{"formula": "Mg₅Cd₂S₇", "sg": "No. 160", "xc": "r²SCAN", "unit-cell volume (hexagonal axes) [Å³]": 983.0, "number of atoms in the cell": 42, "volume per atom [Å³]": 23.41}
{"formula": "La2Rh3PdSn4", "sg": "P-4m2", "xc": "r²SCAN", "unit-cell volume (Z = 1) [Å³]": 221.1, "volume per atom [Å³]": 22.11}
{"formula": "HfZr2TiN4", "sg": "Fmmm", "xc": "PBEsol", "unit-cell volume [Å³]": 356.8, "number of atoms in the cell": 32}
{"formula": "K₃SeH", "sg": "No. 221", "xc": "r²SCANh", "unit-cell volume (Z = 1) [Å³]": 135.7}
{"formula": "BaAu2O2", "sg": "I41/amd", "xc": "r²SCAN+rVV10", "unit-cell volume [Å³]": 373.4, "number of atoms in the cell": 20, "volume per atom [Å³]": 18.67}
{"formula": "GaCuNiLa", "sg": "No. 160", "xc": "vdW-DF-cx", "unit-cell volume (hexagonal axes, 12 atoms) [Å³]": 221.1, "volume per atom [Å³]": 18.42}
{"formula": "In₈CuPdNi₂", "sg": "No. 89", "xc": "HSE12+SOC", "unit-cell volume (12 atoms) [Å³]": 231.9}
{"formula": "ZnHgCd₂Se₃S", "sg": "No. 25", "xc": "r²SCAN+D3(BJ)+SOC", "unit-cell volume [Å³]": 207.0, "number of formula units Z": 1}
{"formula": "Mn₃Ag₃K₂Te₆", "sg": "No. 44", "xc": "r²SCAN+rVV10", "unit-cell volume [Å³]": 860.4, "number of formula units Z": 2}
{"formula": "BiTa₂", "sg": "No. 129", "xc": "r²SCAN", "unit-cell volume [Å³]": 137.9, "number of atoms in the cell": 6}
{"formula": "Bi₄GeTe₇", "sg": "No. 164", "xc": "r²SCAN+rVV10", "unit-cell volume (Z = 1) [Å³]": 402.9}
{"formula": "WSe3", "sg": "P4/ncc", "xc": "optB88-vdW", "unit-cell volume [Å³]": 475.6, "number of atoms in the cell": 16, "volume per atom [Å³]": 29.72}
{"formula": "AgCuO", "sg": "P4322", "xc": "PBEsol", "unit-cell volume (12 atoms) [Å³]": 179.8}
{"formula": "D022 Al₃Ta", "sg": "No. 139", "xc": "PBEsol", "unit-cell volume (8 atoms) [Å³]": 124.8}
{"formula": "Hf4ZrS5Se5", "sg": "Cm", "xc": "MACE-MPA-0+D3(BJ) (machine-learned potential)", "unit-cell volume [Å³]": 685.9, "number of formula units Z": 2}
{"formula": "AlInAu₂Pd₂Hf₂", "sg": "No. 115", "xc": "r²SCAN", "unit-cell volume (8 atoms) [Å³]": 141.1}
{"formula": "SnGe", "sg": "No. 186", "xc": "r²SCAN", "unit-cell volume (4 atoms) [Å³]": 114.9}
{"formula": "Cd₅Se₃Te₂", "sg": "No. 166", "xc": "MACE-MPA-0 (machine-learned potential)", "unit-cell volume (hexagonal axes, 30 atoms) [Å³]": 772.2}
{"formula": "K₂S₂O₇", "sg": "No. 15", "xc": "r²SCAN", "unit-cell volume (Z = 4) [Å³]": 654.3}
{"formula": "In₃Ti₉H₂", "sg": "No. 166", "xc": "r²SCAN", "unit-cell volume (hexagonal axes) [Å³]": 650.2, "number of formula units Z": 3}
{"formula": "C₅FeO₅", "sg": "No. 15", "xc": "PET-OMat-S+D3(BJ) (machine-learned potential)", "unit-cell volume [Å³]": 693.6, "number of atoms in the cell": 44}
{"formula": "Ag₃Zn", "sg": "No. 221", "xc": "MACE-MPA-0 (machine-learned potential)", "unit-cell volume [Å³]": 68.60, "number of formula units Z": 1}
{"formula": "BaS₂", "sg": "No. 140", "xc": "PBEsol", "unit-cell volume [Å³]": 319.2, "number of formula units Z": 4, "volume per atom [Å³]": 26.60}
{"formula": "LiMn2O3F", "sg": "Pnma", "xc": "PBE+U", "unit-cell volume [Å³]": 313.9, "number of formula units Z": 4}
{"formula": "zinc-blende SiGe", "xc": "AM05", "unit-cell volume [Å³]": 172.1, "number of atoms in the cell": 8}
{"formula": "RbKCrS3", "sg": "C2/c", "xc": "r²SCAN+rVV10", "unit-cell volume [Å³]": 630.5, "number of formula units Z": 4, "volume per atom [Å³]": 26.27}
{"formula": "Hf5Ir", "sg": "C2/m", "xc": "r²SCAN", "unit-cell volume (Z = 2) [Å³]": 246.6}
{"formula": "SiO2", "sg": "C2", "xc": "PBE+D3(BJ)", "unit-cell volume [Å³]": 408.6, "number of atoms in the cell": 24, "volume per atom [Å³]": 17.02}
{"formula": "VCa₃O₄", "sg": "No. 65", "xc": "HSE06", "remark": "not the ground state", "unit-cell volume [Å³]": 203.3, "number of formula units Z": 2}
{"formula": "SrMo3W3S8", "sg": "P1", "xc": "r²SCAN", "remark": "doubtful: the cells may differ in a second way, such as a distortion that only some of them made, so their differences needn't come from the stated change", "unit-cell volume (15 atoms) [Å³]": 291.0, "volume per atom [Å³]": 19.40}
{"formula": "CuRuNb", "sg": "No. 194", "xc": "MACE-MPA-0 (machine-learned potential)", "unit-cell volume [Å³]": 86.98, "number of formula units Z": 2, "volume per atom [Å³]": 14.50}
{"formula": "PtNaRbCl₆", "sg": "No. 149", "xc": "r²SCAN+rVV10", "unit-cell volume (Z = 1) [Å³]": 268.1}